Simulation summary

Calculations on Cs4B6Sb11 in #196 (temperature: 300) with Boltzmann equation in r2SCAN yield a mean fractional phonon linewidth ⟨Γ/ω⟩ at T = 300 K from r²SCAN of 3.4 %.
With Boltzmann equation in r2SCAN+rVV10, we obtain for SnSc2I2 in #166 a mean fractional phonon linewidth ⟨Γ/ω⟩ at T = 300 K from r²SCAN of 1.5 %.